Calculated properties

With DFT-r2SCAN, we obtain for trigonal Ti4Pt13Au3 intermetallic (P-3m1) a cell volume (40 atoms) of 617.6 Å³.
With PET-OMat-S (machine-learned potential), we obtain for Pb2GaNbO6 (Fm-3m) a unit cell volume of 521.1 Å³ and a number of formula units Z of 4.
Calculations on monoclinic barium cobalt oxide Ba3Co3O8 (P21) with r2SCAN+U yield a conventional cell volume (28 atoms) of 397.6 Å³ and a volume per atom of 14.20 Å³.
Calculations on AuGeAs2 (C2/m) with DFT-HSE06 yield a volume of the unit cell of 161.4 Å³ and a number of formula units Z of 2.
With r2SCAN+rVV10, we obtain for monoclinic cesium hexabromobismuthate(III) a unit cell volume (80 atoms) of 3202 Å³ and a volume per atom of 40.02 Å³.
Calculations on MnIn17Ga18As35S (Pm) with r2SCAN+rVV10 yield a volume of the unit cell of 1804 Å³, a number of formula units Z of 1 and a volume per atom of 25.05 Å³.
With MACE-MPA-0 (machine-learned potential), we obtain for Hf2TiCrN4 (P2/m) a volume of the conventional unit cell of 83.34 Å³ and a number of atoms in the cell of 8.
Calculations on orthorhombic barium carbonate (BaCO3) (Imm2) with DFT-HSE06 yield a conventional cell volume (10 atoms) of 161.8 Å³ and a volume per atom of 16.18 Å³.
With DFT-r2SCAN, we obtain for tetragonal lanthanum niobium iridium germanide La2NbIr3Ge4 (P-4m2) a unit cell volume (10 atoms) of 193.6 Å³.
Calculations on hexagonal caesium magnesium chloride with DFT-r2SCAN yield a unit cell volume of 285.5 Å³ and a number of formula units Z of 2.
With DFT (LDA), we obtain for Cd5Se4Te (R3m) a cell volume V (hexagonal axes) of 860.8 Å³ and a number of atoms in the cell of 30.
Calculations on tetragonal CrGaAl2 intermetallic (I4/mmm) with PET-OMat-S (machine-learned potential) yield a unit cell volume (8 atoms) of 115.7 Å³.